Na4PdPtO4 in Pmmm
functional: r²SCAN
volume: 14 Å³ per atom

CaTe2 in Pa-3
functional: r²SCAN
volume: 36 Å³ per atom

L10 NiPt in P4/mmm
functional: MEAM (force field)
volume: 13 Å³ per atom

rock-salt HfC in Fm-3m, at 8 GPa
functional: GGA-PBE
volume: 12 Å³ per atom

YAlN2 in P3m1
functional: DFT-LDA
volume: 14 Å³ per atom

Li4AgH3 in R-3m
functional: vdW-DF3-opt2
volume: 10 Å³ per atom

W5Ti3 in R32
functional: EAM (force field)
volume: 17 Å³ per atom

LaPdSbO6 in P312
functional: r2SCAN+rVV10
volume: 14 Å³ per atom